DFT results

Calculations on Ca2NiN2 [I4/mmm, No. 139] (calculated at 600 K) with DFT (r2SCAN) yield a frequency below which heat is carried in 100 nm grains (50%) of 126 cm-1 and a frequency below which heat is carried in 100 nm grains (90%) of 246 cm-1.
Calculations on monoclinic copper(II) niobate (calculated at 300 K) with DFT (r2SCAN) yield a frequency below which heat is carried in 100 nm grains (50%) of 76 cm-1 and a frequency below which heat is carried in 100 nm grains (90%) of 259 cm-1.
Calculations on wurtzite-derived cadmium germanium nitride (calculated at 300 K) with DFT (r2SCAN) yield a frequency below which heat is carried in 100 nm grains (50%) of 74 cm-1 and a frequency below which heat is carried in 100 nm grains (90%) of 224 cm-1.
With r2SCAN+rVV10, we obtain for ordered W0.5Mo0.5TeS [P-6m2, No. 187] (calculated at 600 K) a frequency below which heat is carried in 100 nm grains (50%) of 89 cm-1 and a frequency below which heat is carried in 100 nm grains (90%) of 131 cm-1.